* AgLa₅Se₈ [No. 82], conduction electrons: HSE06+SOC highest power factor normalised by the relaxation time at 300 K 4.2 ×10¹⁰ W/(m K² s), highest power factor normalised by the relaxation time at 600 K 13 ×10¹⁰ W/(m K² s), highest power factor normalised by the relaxation time at 900 K 24 ×10¹⁰ W/(m K² s)
* melilite-type Na₂O₇V₂Zn, conduction electrons: HSE06+SOC (remark: The electrons are so heavy that they may hop rather than move in bands, which the calculation assumes) highest power factor normalised by the relaxation time at 300 K 7.6 ×10¹⁰ W/(m K² s), highest power factor normalised by the relaxation time at 600 K 6.4 ×10¹⁰ W/(m K² s), highest power factor normalised by the relaxation time at 900 K 5.7 ×10¹⁰ W/(m K² s)
* Cs₃F₃H₁₂N₄ [No. 220], conduction electrons: HSE06+SOC highest power factor normalised by the relaxation time at 300 K 2.8 ×10¹⁰ W/(m K² s), highest power factor normalised by the relaxation time at 600 K 7.6 ×10¹⁰ W/(m K² s), highest power factor normalised by the relaxation time at 900 K 14 ×10¹⁰ W/(m K² s)
* orthorhombic YF3 [Pnma], holes: HSE06+SOC (remark: The holes are so heavy that they may hop rather than move in bands, which the calculation assumes) highest power factor normalised by the relaxation time at 300 K 17 ×10¹⁰ W/(m K² s), highest power factor normalised by the relaxation time at 600 K 17 ×10¹⁰ W/(m K² s), highest power factor normalised by the relaxation time at 900 K 17 ×10¹⁰ W/(m K² s)
* S₂SnSr [No. 8], conduction electrons: r²SCAN+SOC (remark: The undoped crystal's own electrons and holes change the coefficient by 10 μV/K or more up to 10¹⁸ per cm³ at 900 K, and the second set's often at heavier doping and lower temperature too. Those values hang on the gap, and on giving electrons and holes the same relaxation time. r2SCAN usually makes a gap too narrow. HSE06 gives these bands a gap of 0.82 eV) maximum S²σ/τ at 900 K for abs(S) ≥ 100 μV/K 28 ×10¹⁰ W/(m K² s)
* O₆Sc₂Sr₃ [No. 139], p-type conduction: r²SCAN+SOC highest power factor normalised by the relaxation time at 300 K 6.0 ×10¹⁰ W/(m K² s), highest power factor normalised by the relaxation time at 600 K 15 ×10¹⁰ W/(m K² s), highest power factor normalised by the relaxation time at 900 K 30 ×10¹⁰ W/(m K² s)
* ordered HgGeAs₁.₅P₀.₅ [No. 5], p-type conduction: r²SCAN+SOC (remark: The undoped crystal's own electrons and holes change the coefficient by 10 μV/K or more up to 10¹⁹ per cm³ at 300 K, up to 10¹⁹ at 600 K and up to 10²⁰ at 900 K, and the second set's often at heavier doping and lower temperature too. Those values, of which some even have their sign reversed, hang on the gap, and on giving electrons and holes the same relaxation time. r2SCAN usually makes a gap too narrow. HSE06 gives these bands a gap of 0.04 eV) maximum S²σ/τ at 300 K for abs(S) ≥ 100 μV/K 5.1 ×10¹⁰ W/(m K² s), maximum S²σ/τ at 600 K for abs(S) ≥ 100 μV/K 23 ×10¹⁰ W/(m K² s)
* LaCuOTe [P4/nmm], holes: r²SCAN+SOC maximum S²σ/τ at 600 K for abs(S) ≥ 100 μV/K 13 ×10¹⁰ W/(m K² s)
* CaMgTe₂ [No. 166], conduction electrons: r²SCAN+SOC maximum S²σ/τ at 300 K for abs(S) ≥ 100 μV/K 14 ×10¹⁰ W/(m K² s)
* B₂CaRh₂ [No. 70], p-type conduction: r²SCAN+SOC (remark: The undoped crystal's own electrons and holes change the coefficient by 10 μV/K or more up to 10²¹ per cm³ at 300 K, up to 10²¹ at 600 K and up to 10²¹ at 900 K, and the second set's often at heavier doping and lower temperature too. Those values hang on the overlap, and on giving electrons and holes the same relaxation time. r2SCAN can close a real gap. HSE06 gives these bands no gap) highest power factor normalised by the relaxation time at 300 K 1.4 ×10¹⁰ W/(m K² s), highest power factor normalised by the relaxation time at 600 K 6.6 ×10¹⁰ W/(m K² s), highest power factor normalised by the relaxation time at 900 K 12 ×10¹⁰ W/(m K² s)
* AsNiTa [No. 62], conduction electrons: HSE06+SOC highest power factor normalised by the relaxation time at 300 K 16 ×10¹⁰ W/(m K² s), highest power factor normalised by the relaxation time at 600 K 52 ×10¹⁰ W/(m K² s), highest power factor normalised by the relaxation time at 900 K 71 ×10¹⁰ W/(m K² s)
* GaO₄V [No. 82], p-type conduction: r²SCAN+SOC (remark: The holes are so heavy that they may hop rather than move in bands, which the calculation assumes) highest power factor normalised by the relaxation time at 300 K 19 ×10¹⁰ W/(m K² s), highest power factor normalised by the relaxation time at 600 K 21 ×10¹⁰ W/(m K² s), highest power factor normalised by the relaxation time at 900 K 19 ×10¹⁰ W/(m K² s)
* Sb2Te2S [R-3m], electrons: r²SCAN+SOC (remark: The undoped crystal's own electrons and holes change the coefficient by 10 μV/K or more up to 10¹⁸ per cm³ at 300 K, up to 10¹⁹ at 600 K and up to 10¹⁹ at 900 K, and the second set's often at heavier doping and lower temperature too. Those values hang on the gap, and on giving electrons and holes the same relaxation time. r2SCAN usually makes a gap too narrow. HSE06 gives these bands a gap of 0.15 eV) maximum S²σ/τ at 300 K for abs(S) ≥ 100 μV/K 1.5 ×10¹⁰ W/(m K² s), maximum S²σ/τ at 600 K for abs(S) ≥ 100 μV/K 11 ×10¹⁰ W/(m K² s)
* O₈SrTiV₂ [No. 12], conduction electrons: HSE06+SOC highest power factor normalised by the relaxation time at 300 K 6.9 ×10¹⁰ W/(m K² s), highest power factor normalised by the relaxation time at 600 K 14 ×10¹⁰ W/(m K² s), highest power factor normalised by the relaxation time at 900 K 19 ×10¹⁰ W/(m K² s)
* Ba4SrF10 [I4/m], holes: r²SCAN+SOC (remark: The holes are so heavy that they may hop rather than move in bands, which the calculation assumes) highest power factor normalised by the relaxation time at 300 K 9.1 ×10¹⁰ W/(m K² s), highest power factor normalised by the relaxation time at 600 K 7.3 ×10¹⁰ W/(m K² s), highest power factor normalised by the relaxation time at 900 K 6.9 ×10¹⁰ W/(m K² s)
* swedenborgite Be₄NaO₇Sb, p-type conduction: HSE06+SOC highest power factor normalised by the relaxation time at 300 K 17 ×10¹⁰ W/(m K² s)
* AlMg₂N₄Ta [No. 31], conduction electrons: r²SCAN+SOC highest power factor normalised by the relaxation time at 300 K 5.1 ×10¹⁰ W/(m K² s), highest power factor normalised by the relaxation time at 600 K 16 ×10¹⁰ W/(m K² s), highest power factor normalised by the relaxation time at 900 K 27 ×10¹⁰ W/(m K² s)
* Nd₂O₂Se [No. 164], conduction electrons: HSE06 highest power factor normalised by the relaxation time at 300 K 6.4 ×10¹⁰ W/(m K² s), highest power factor normalised by the relaxation time at 600 K 17 ×10¹⁰ W/(m K² s), highest power factor normalised by the relaxation time at 900 K 31 ×10¹⁰ W/(m K² s)
* Bi₂OSe₂ [No. 36], conduction electrons: r²SCAN+SOC (remark: The undoped crystal's own electrons and holes change the coefficient by 10 μV/K or more up to 10¹⁸ per cm³ at 900 K, and the second set's often at heavier doping and lower temperature too. Those values hang on the gap, and on giving electrons and holes the same relaxation time. r2SCAN usually makes a gap too narrow. HSE06 gives these bands a gap of 0.79 eV) maximum S²σ/τ at 300 K for abs(S) ≥ 100 μV/K 1.9 ×10¹⁰ W/(m K² s), maximum S²σ/τ at 600 K for abs(S) ≥ 100 μV/K 5.5 ×10¹⁰ W/(m K² s)
* As₄BeGe₂Zn [No. 82], conduction electrons: r²SCAN+SOC (remark: The undoped crystal's own electrons and holes change the coefficient by 10 μV/K or more up to 10¹⁸ per cm³ at 900 K, and the second set's often at heavier doping and lower temperature too. Those values hang on the gap, and on giving electrons and holes the same relaxation time. r2SCAN usually makes a gap too narrow. HSE06 gives these bands a gap of 1.20 eV) maximum S²σ/τ at 300 K for abs(S) ≥ 100 μV/K 4.6 ×10¹⁰ W/(m K² s), maximum S²σ/τ at 600 K for abs(S) ≥ 100 μV/K 51 ×10¹⁰ W/(m K² s)
* Ba₂CuFO₂ [No. 166], p-type conduction: r²SCAN+SOC (remark: The holes are so heavy that they may hop rather than move in bands, which the calculation assumes) highest power factor normalised by the relaxation time at 300 K 12 ×10¹⁰ W/(m K² s), highest power factor normalised by the relaxation time at 600 K 13 ×10¹⁰ W/(m K² s), highest power factor normalised by the relaxation time at 900 K 12 ×10¹⁰ W/(m K² s)
* ordered BeSn₀.₅Si₀.₅As₂ [No. 82], conduction electrons: HSE06+SOC maximum S²σ/τ at 300 K for abs(S) ≥ 100 μV/K 2.5 ×10¹⁰ W/(m K² s), maximum S²σ/τ at 600 K for abs(S) ≥ 100 μV/K 21 ×10¹⁰ W/(m K² s)
* zinc-blende BeO, conduction electrons: HSE06+SOC highest power factor normalised by the relaxation time at 300 K 9.0 ×10¹⁰ W/(m K² s), highest power factor normalised by the relaxation time at 600 K 25 ×10¹⁰ W/(m K² s), highest power factor normalised by the relaxation time at 900 K 46 ×10¹⁰ W/(m K² s)
* LiS₃SbSr [No. 14], p-type conduction: r²SCAN+SOC highest power factor normalised by the relaxation time at 300 K 6.1 ×10¹⁰ W/(m K² s), highest power factor normalised by the relaxation time at 600 K 14 ×10¹⁰ W/(m K² s), highest power factor normalised by the relaxation time at 900 K 18 ×10¹⁰ W/(m K² s)